Calculated properties

[DFT (r2SCAN)] Ca2Ni4GaP3 in P-4m2: electrons per atom (filled shells, Ni 3d) = 8.9, band centre from the Fermi level (filled shells, Ni 3d) = -2.25 eV, electrons per atom (filled shells, Ga 4s) = 1.3, band centre from the Fermi level (filled shells, Ga 4s) = -6.92 eV, electrons per atom (filled shells, Ga 4p) = 2.5, electrons per atom (filled shells, P 3p) = 4.1
[hybrid DFT (HSE06)] monoclinic Cu2Ga2SeS3 in C2, monoclinic, (001) face, top layer Cu, then Se, from the bulk band edges: surface ionization energy = 5.69 eV
[DFT (r2SCAN)] monoclinic KBiW2O8 (potassium bismuth tungstate) in C2/c, monoclinic: vibrational free energy (50 K) = 64 meV/atom, vibrational free energy (100 K) = 61 meV/atom, vibrational free energy (200 K) = 48 meV/atom, vibrational free energy (298 K) = 28 meV/atom, vibrational free energy (600 K) = -71 meV/atom, vibrational free energy (1000 K) = -258 meV/atom
[DFT (r2SCAN)] ScAsO3 in C2/c, at 300 K: lattice thermal conductivity (a) = 6.2 W/(m K), lattice thermal conductivity (b) = 3.8 W/(m K), lattice thermal conductivity (c) = 6.6 W/(m K)